{"formula": "ZrPd5Pt2", "sg": "No. 55", "xc": "DFT-r2SCAN", "convex hull distance ΔE_hull [meV atom⁻¹]": 17, "E_coh [eV atom⁻¹]": 5.22, "density of states at the Fermi energy [per eV per atom]": 0.70, "Sommerfeld parameter γ from the bare DOS at E_F [mJ/(mol K²)]": 13.12, "density ρ [g/cm³]": 13.5, "SOC-corrected formation energy [eV atom⁻¹]": -0.515}
{"formula": "ScCu3Zn9", "sg": "C2/m", "xc": "DFT-r2SCAN", "convex hull distance ΔE_hull [meV atom⁻¹]": 0.0, "E_coh [eV atom⁻¹]": 2.43, "density of states at the Fermi energy [per eV per atom]": 0.39, "Sommerfeld parameter γ from the bare DOS at E_F [mJ/(mol K²)]": 12.0, "density ρ [g/cm³]": 7.52}
{"formula": "LaY3As4", "sg": "No. 65", "xc": "r2SCAN+rVV10", "convex hull distance ΔE_hull [meV atom⁻¹]": 18, "E_coh [eV atom⁻¹]": 5.50, "density of states at the Fermi energy [per eV per atom]": 0.07, "Sommerfeld parameter γ from the bare DOS at E_F [mJ/(mol K²)]": 1.36, "density ρ [g/cm³]": 5.70}
{"formula": "Mg2Zn3", "sg": "Fdd2", "xc": "DFT-r2SCAN", "convex hull distance ΔE_hull [meV atom⁻¹]": 86, "E_coh [eV atom⁻¹]": 1.63, "density of states at the Fermi energy [per eV per atom]": 0.32, "Sommerfeld parameter γ from the bare DOS at E_F [mJ/(mol K²)]": 3.75, "density ρ [g/cm³]": 4.65}
{"formula": "BaPdAgSn2", "sg": "No. 129", "xc": "DFT-r2SCAN", "convex hull distance ΔE_hull [meV atom⁻¹]": 7, "E_coh [eV atom⁻¹]": 3.70, "density of states at the Fermi energy [per eV per atom]": 0.48, "Sommerfeld parameter γ from the bare DOS at E_F [mJ/(mol K²)]": 5.65, "density ρ [g/cm³]": 7.67, "SOC-corrected formation energy [eV atom⁻¹]": -0.590}
{"formula": "Ti5GaAl2", "sg": "No. 139", "xc": "DFT-r2SCAN", "convex hull distance ΔE_hull [meV atom⁻¹]": 29, "E_coh [eV atom⁻¹]": 4.57, "density of states at the Fermi energy [per eV per atom]": 0.92, "Sommerfeld parameter γ from the bare DOS at E_F [mJ/(mol K²)]": 17.36, "density ρ [g/cm³]": 4.68}
{"formula": "Ca2Pt2GaSn3", "sg": "No. 8", "xc": "DFT-r2SCAN", "convex hull distance ΔE_hull [meV atom⁻¹]": 7, "E_coh [eV atom⁻¹]": 4.31, "density of states at the Fermi energy [per eV per atom]": 0.34, "Sommerfeld parameter γ from the bare DOS at E_F [mJ/(mol K²)]": 6.40, "density ρ [g/cm³]": 8.48, "SOC-corrected formation energy [eV atom⁻¹]": -0.780}
{"formula": "BiMnSnO6", "sg": "No. 7", "xc": "r2SCAN+U", "convex hull distance ΔE_hull [meV atom⁻¹]": 108, "density of states at the Fermi energy [per eV per atom]": 0.012, "Sommerfeld parameter γ from the bare DOS at E_F [mJ/(mol K²)]": 0.27, "density ρ [g/cm³]": 7.30, "SOC-corrected formation energy [eV atom⁻¹]": -1.523}
{"formula": "Ti2Pd5Au", "sg": "No. 55", "xc": "DFT-r2SCAN", "convex hull distance ΔE_hull [meV atom⁻¹]": 53, "E_coh [eV atom⁻¹]": 4.72, "density of states at the Fermi energy [per eV per atom]": 0.79, "Sommerfeld parameter γ from the bare DOS at E_F [mJ/(mol K²)]": 14.96, "density ρ [g/cm³]": 11.3, "SOC-corrected formation energy [eV atom⁻¹]": -0.570}
{"formula": "Mg2Ni6N", "sg": "Fm-3m", "xc": "DFT-r2SCAN", "convex hull distance ΔE_hull [meV atom⁻¹]": 113, "E_coh [eV atom⁻¹]": 4.18, "density of states at the Fermi energy [per eV per atom]": 0.55, "Sommerfeld parameter γ from the bare DOS at E_F [mJ/(mol K²)]": 11.79, "density ρ [g/cm³]": 6.94}
{"formula": "YHfCu10", "sg": "No. 47", "xc": "DFT-r2SCAN", "convex hull distance ΔE_hull [meV atom⁻¹]": 54, "E_coh [eV atom⁻¹]": 4.23, "density of states at the Fermi energy [per eV per atom]": 0.62, "Sommerfeld parameter γ from the bare DOS at E_F [mJ/(mol K²)]": 17.5, "density ρ [g/cm³]": 8.93, "SOC-corrected formation energy [eV atom⁻¹]": -0.110}
{"formula": "Ca5Cr3O12", "sg": "No. 62", "xc": "r2SCAN+U", "convex hull distance ΔE_hull [meV atom⁻¹]": 13, "density of states at the Fermi energy [per eV per atom]": 0.27, "Sommerfeld parameter γ from the bare DOS at E_F [mJ/(mol K²)]": 12.6, "density ρ [g/cm³]": 3.30}